Calculated properties

CuFeBr2Cl2 [#1]
functional: r²SCAN+U+rVV10
hole mass (at 16° from [110]): 6.8 m_e
hole mass (at 15° from [1−10]): 7.4 m_e
hole mass (at 8° from the normal to the ab plane): 14 m_e

LiNbO3 (lithium metaniobate) [#15]
functional: DFT (r2SCAN)
hole mass (at 3° from c): 2.3 m_e
hole mass (along b): 4.5 m_e
hole mass (at 3° from the normal to the bc plane): 4.9 m_e

K2GaAlSe4 [#82]
functional: r²SCAN+rVV10
hole mass (in the ab plane): 1.2 m_e
hole mass (along c): 0.48 m_e

La6CrO12 [#148]
functional: DFT (r2SCAN)
hole mass (in the ab plane): 4.7 m_e
hole mass (along c): 6.1 m_e